1. W3Ta2GeSi9 in #107: r²SCAN+rVV10 total magnetic moment 0.00 μB per formula unit
2. MnLiSbO4 in #95: PBE+U total magnetic moment 0.00 μB per formula unit
3. W2ZnSrBa4O12 in #148: r²SCAN+U total magnetic moment 0.00 μB per formula unit
4. MgCsAs in #194: HSEsol total magnetic moment 0.00 μB per formula unit